formula  space group  functional  hyperbolic bandwidth [eV]  avg. Im ε_inter for λ from 800 to 2500 nm
CaMg₉Au₂  I4₁/amd, #141  DFT-r2SCAN  0.00  59
La₂Pt₄Zn₅  Fmmm, #69  DFT-r2SCAN  0.00  41
Sc₄Rh₃Ir  I4/mmm, #139  DFT-r2SCAN  0.00  50
Y₅Rh₆In  Immm, #71  DFT-r2SCAN  0.00  41
Sc4Ir2PdZn  R-3m  DFT-r2SCAN  0.00  36
NiZnGe  I4/mmm, #139  DFT-r2SCAN  0.00  23
La₂Mg₃Pd₂  C2/m, #12  DFT-r2SCAN  0.00  37
YPd₆In₅  Cmmm, #65  DFT-r2SCAN  0.00  30
ScTaPd₁₄  P4/mmm, #123  DFT-r2SCAN  0.00  39
Sc₄Pd₂Ga  R3̄m, #166  DFT-r2SCAN  0.00  35
TaNb15  Cmmm  DFT-r2SCAN  0.00  9.7
MgNiCu₄Zn₂  P4/mmm, #123  DFT-r2SCAN  0.00  23
Sr₂Au₂Al  C2/c, #15  DFT-r2SCAN  0.00  39
CaScPt  P4/nmm  DFT-r2SCAN  0.00  23
Au₂InSb  Pm, #6  DFT-r2SCAN  0.00  59
Pt₃In₂Sn  Cmcm, #63  DFT-r2SCAN  0.00  16
CaMg₁₄Al  Amm2, #38  DFT-r2SCAN  0.00  77
La₂NiAl  R3m, #160  DFT-r2SCAN  0.00  42
HTeSe₂  C2/m, #12  r2SCAN+rVV10  2.29  8.8
Ti₂RhAu  P4/mmm, #123  DFT-r2SCAN  0.00  50
Sr₂IrCuIn₄  Amm2, #38  DFT-r2SCAN  0.00  34
CaCuAu₄Zn₂  R3̄m, #166  DFT-r2SCAN  0.00  42
Mg₂AgIn₂  Amm2, #38  DFT-r2SCAN  0.00  42
MnCoB2  Pmc21  DFT-r2SCAN  0.00  37